First-principles data

| crystal | symmetry | method | remark | result |
|---|---|---|---|---|
| Sn6AsSe3S2 | No. 12 | r2SCAN+rVV10 | - | C44 41.0 GPa; C55 41.8 GPa; C66 29.2 GPa; C15 -18.7 GPa; C25 17.4 GPa; C35 -1.0 GPa |
| YScMgCo | No. 99 | r2SCAN | - | C11 124 GPa; C12 22.2 GPa; C13 41.2 GPa; C33 73.5 GPa; C44 49.9 GPa; C66 29.3 GPa |
| Ba2Cu3MgF14 | P-1 | r2SCAN | - | C24 -2.5 GPa; C25 -0.9 GPa; C26 -6.4 GPa; C34 4.3 GPa; C35 -4.8 GPa; C36 -6.3 GPa |
| La8GeSb5 | No. 82 | r2SCAN+rVV10 | - | C16 1.2 GPa |
| NdIrGe | Pnma | r2SCAN | - | C44 61.6 GPa; C55 39.8 GPa; C66 35.5 GPa |
| Sr4CaAl9 | No. 166 | r2SCAN | - | C11 98.7 GPa; C12 20.5 GPa; C13 21.0 GPa; C33 95.8 GPa; C44 29.5 GPa; C14 9.6 GPa |
| ZrNb7 | No. 166 | r2SCAN | - | C11 184 GPa; C12 138 GPa; C13 152 GPa; C33 171 GPa; C44 33.5 GPa; C14 18.5 GPa |
| CrRuZn | No. 107 | r2SCAN | - | C11 236 GPa; C12 157 GPa; C13 137 GPa; C33 210 GPa; C44 137 GPa; C66 150 GPa |
| La3Mg2Al | No. 164 | r2SCAN | - | C11 81.4 GPa; C12 21.2 GPa; C13 12.0 GPa; C33 93.4 GPa; C44 20.7 GPa; C14 13.3 GPa |
| RbBiO2 | C2/c | r2SCAN | - | C11 52.1 GPa; C12 15.4 GPa; C13 29.4 GPa; C22 24.4 GPa; C23 19.0 GPa; C33 89.1 GPa |
| Zr3GaN | No. 63 | r2SCAN | - | C11 273 GPa; C12 112 GPa; C13 98.4 GPa; C22 222 GPa; C23 90.7 GPa; C33 287 GPa |
| Ni3FeS4 | No. 215 | r2SCAN | - | C11 108 GPa; C12 27.3 GPa; C44 19.3 GPa |
| ZnS | No. 186 | r2SCAN | - | C11 130 GPa; C12 60.2 GPa; C13 45.2 GPa; C33 146 GPa; C44 30.9 GPa |
| Sc2Pt2Ga | No. 71 | r2SCAN | - | C11 237 GPa; C12 105 GPa; C13 107 GPa; C22 314 GPa; C23 69.2 GPa; C33 186 GPa |
| Ti8FeRh3 | No. 123 | r2SCAN | - | C11 256 GPa; C13 104 GPa; C33 245 GPa; C44 80.1 GPa; C66 75.5 GPa |
| NiGeTe | No. 31 | r2SCAN | - | C11 148 GPa; C12 90.3 GPa; C13 38.0 GPa; C22 131 GPa; C23 60.7 GPa; C33 214 GPa |
| MgRh2IrC | No. 123 | r2SCAN | - | C11 400 GPa; C12 123 GPa; C13 139 GPa; C33 497 GPa; C44 99.9 GPa; C66 71.2 GPa |
| AgBSe2 | No. 15 | r2SCAN | - | C11 83.8 GPa; C12 26.9 GPa; C13 60.4 GPa; C22 51.9 GPa; C23 25.7 GPa; C33 98.0 GPa |
| UCl3·6H2O | No. 13 | r2SCAN+rVV10 | - | C11 48.3 GPa; C12 21.7 GPa; C13 20.1 GPa; C22 37.2 GPa; C23 12.8 GPa; C33 39.8 GPa |
| C11H18CdO10 | P-1 | r2SCAN+rVV10 | - | C11 28.0 GPa; C12 19.3 GPa; C13 24.2 GPa; C22 38.6 GPa; C23 18.6 GPa; C33 51.2 GPa |
| Mg2AlVO6 | R3 | r2SCAN | - | C11 340 GPa; C12 127 GPa; C13 77.4 GPa; C33 285 GPa; C44 68.9 GPa; C14 36.0 GPa |
| Na5CoH8 | Cmmm | r2SCAN | - | C44 19.1 GPa; C55 15.8 GPa; C66 16.8 GPa |
| Ta2VTe6 | No. 12 | r2SCAN+rVV10 | - | C44 30.4 GPa; C55 14.1 GPa; C66 25.4 GPa; C15 6.1 GPa; C25 5.8 GPa; C35 10.1 GPa |
| RhP3O9 | No. 9 | r2SCAN | - | C44 49.2 GPa; C55 56.7 GPa; C66 61.4 GPa; C15 -18.4 GPa; C25 12.1 GPa; C35 3.1 GPa |
| Y4Fe3Al16 | No. 123 | r2SCAN | - | C11 170 GPa; C12 52.7 GPa; C13 39.8 GPa; C33 191 GPa; C44 63.6 GPa; C66 79.8 GPa |
| Sr3MgCu3 | No. 63 | r2SCAN | - | C44 15.6 GPa; C55 19.7 GPa; C66 22.0 GPa |
| Ba2(O2)F2 | No. 12 | r2SCAN | elastically unstable | C44 20.0 GPa; C55 25.2 GPa; C66 10.0 GPa; C15 5.7 GPa; C25 -2.8 GPa; C35 5.6 GPa |
| Hf2ZrNiPd3As4 | Pm | r2SCAN | - | C46 3.0 GPa |
| Sr2Sn | Pnma | r2SCAN | - | C44 15.1 GPa; C55 15.9 GPa; C66 23.9 GPa |
| TiAu3 | No. 59 | r2SCAN | - | C11 258 GPa; C12 113 GPa; C13 106 GPa; C22 215 GPa; C23 138 GPa; C33 259 GPa |
| rock-salt YBi | - | r2SCAN+rVV10 | - | C11 147 GPa; C12 17.5 GPa; C44 25.5 GPa |
| AgTaF6 | No. 163 | r2SCAN | - | C11 12.9 GPa; C12 5.2 GPa; C13 9.8 GPa; C33 21.5 GPa; C44 10.4 GPa; C15 -4.1 GPa |